Compound & Space group & Method & DOS at the Fermi level [per eV per atom] \\
\hline
Y4Sb2Te & I-42d & r2SCAN+rVV10 & 0.71 \\
Fe4WV15 & P4/mmm, tetragonal & r2SCAN meta-GGA & 0.91 \\